First-principles data

DFT-r2SCAN run on Ir5 Mg1 Ti4 in P4/mmm, Mössbauer signal from 193Ir nuclei finished: ⟨δ⟩ relative to Ir metal = 1.14 mm/s
DFT-r2SCAN run on Ga16 Ir3 La4 in P4/mmm, Mössbauer signal from 193Ir nuclei finished: ⟨δ⟩ relative to Ir metal = -0.26 mm/s
DFT-r2SCAN run on Ta2Ni3Ir3 in Pmmm, 193Ir Mössbauer spectrum finished: ⟨δ⟩ relative to Ir metal = 0.83 mm/s
DFT-r2SCAN run on Hf1 Ir4 La2 Si3 in P4̄m2, Mössbauer signal from 193Ir nuclei finished: ⟨δ⟩ relative to Ir metal = 0.79 mm/s
DFT-r2SCAN run on Ca2 Ir7 P3 Sc1 in Cm, Mössbauer signal from 193Ir nuclei finished: ⟨δ⟩ relative to Ir metal = 0.15 mm/s
DFT-r2SCAN run on Ir3 Ru1 Si2 in Pmc2₁, Mössbauer signal from 193Ir nuclei finished: ⟨δ⟩ relative to Ir metal = -0.60 mm/s
DFT-r2SCAN run on Co2 Ir3 Rh4 in C2/m, Mössbauer signal from 193Ir nuclei finished: ⟨δ⟩ relative to Ir metal = 0.70 mm/s